DFT (r2SCAN) gives CoFeTiSc (#216) a largest spin magnetic moment in an atom-centered sphere of 1.13 Bohr magnetons.
hybrid DFT (HSE06) gives ZnAg₂P₂O₇ (#136) a calculated direct band gap of 4.04 eV and a calculated band gap in the presence of spin-orbit coupling of 3.94 eV.
hybrid DFT (HSE06) predicts that RuO2 (P42/mnm) has a lowest optical phonon frequency at Γ (imaginary shown as negative) of 205.1 cm⁻¹.
MS2 gives Ga₆PdBa (#123) (remark: doubtful) a mean density of states in a window of roughly ±0.2 eV centred on EF of 0.349 states/eV per atom.
DFT (r2SCAN) gives Rh₂NiW (#139) a resistivity × MFP, worst axis of 11.2 ×10⁻¹⁶ Ω m².
r²SCAN+rVV10 gives C6H3Li2N3O7 (P21) a shear modulus of 7.5 GPa, an elastic modulus of 20.0 GPa, a Poisson's ratio ν of 0.33, a density of 1.89 g/cm³, a bulk modulus of 19.7 GPa and an elastic anisotropy index Aᵁ of 2.6.
r²SCAN+rVV10 predicts that amorphous Zr38La29Hf19Nb14 oxide (remark: a learned potential made the glass; this method failed its lab check; its conductivities tend to be low) has a κAF at 300 K of 0.834 W/mK and a coefficient of thermal diffusivity at 300 K of 0.350 mm²/s.
HSE06 + SOC predicts that positive charge carriers (holes) in Sn₂Pt₂NbSc (#31) has a maximum power factor per unit relaxation time (PF/τ) at 300 K of 6.8 ×10¹⁰ W/(m K² s), a maximum power factor per unit relaxation time (PF/τ) at 600 K of 12 ×10¹⁰ W/(m K² s) and a maximum power factor per unit relaxation time (PF/τ) at 900 K of 18 ×10¹⁰ W/(m K² s).
DFT (r2SCAN) gives MgCu₆La₄S₁₀ (#2) a 45 component of the elastic stiffness tensor in Voigt notation of -4.6 GPa, a 46 component of the elastic stiffness tensor in Voigt notation of -3.4 GPa and a 56 component of the elastic stiffness tensor in Voigt notation of 3.1 GPa.
r²SCAN+U predicts that BiMg2FeO6 (R3) (at 600 K) has a lattice thermal conductivity of 4.1 W/mK, a phonon thermal conductivity of the isotopically pure crystal of 4.1 W/mK, a κL at 100 nm grain size of 2.8 W/mK, a lattice thermal diffusivity of 1.2 mm²/s, an isochoric heat capacity per unit volume of 3.47 MJ/(m³ K) and a heat-capacity-weighted phonon–phonon linewidth in per cent of frequency of 3.3.
HSE06 + SOC gives cubic HgTe (#216) a ratio of electrical conductivity to relaxation time at 300 K without doping of 0.55 ×10¹⁸ per Ω m s, a ratio of electrical conductivity to relaxation time at 600 K without doping of 1.4 ×10¹⁸ per Ω m s and a ratio of electrical conductivity to relaxation time at 900 K without doping of 2.5 ×10¹⁸ per Ω m s.
r²SCAN+rVV10 predicts that Au₂SrGeSe₄ (#23) has an effective electron mass in the b direction of 0.41 m_e, an effective electron mass in the a direction of 0.48 m_e and an electron effective mass along [001] of 0.55 m_e.
DFT (r2SCAN) predicts that BiAgLaO (#129) has a magnitude of e²qQ/h at the O site of 0.221 MHz and a highest O NQR frequency of 0.066 MHz.
DFT (r2SCAN) predicts that BaPt4Sn12 (Im-3) has a shear modulus of 18.4 GPa, an elastic modulus of 51.5 GPa, a Poisson's ratio ν of 0.40, a density of 9.05 g/cm³, a bulk modulus of 82.9 GPa and an elastic anisotropy index Aᵁ of 3.0.
DFT (r2SCAN) gives Ag₈Pd₄Sr (#139) a principal EFG component Vzz at the Sr site of 1.25 ×10²¹ V/m², a Sr-site field-gradient asymmetry parameter of 0.00, a magnitude of e²qQ/h at the Sr site of 9.23 MHz, a highest Sr NQR frequency of 1.54 MHz, a principal EFG component Vzz at the Pd site of -5.32 ×10²¹ V/m² and a Pd-site field-gradient asymmetry parameter of 0.85.
DFT (r2SCAN) predicts that CoNiIrGa (F-43m) has a 11 component of the elastic stiffness tensor in Voigt notation of 225 GPa, a 12 component of the elastic stiffness tensor in Voigt notation of 205 GPa and a 44 component of the elastic stiffness tensor in Voigt notation of 131 GPa.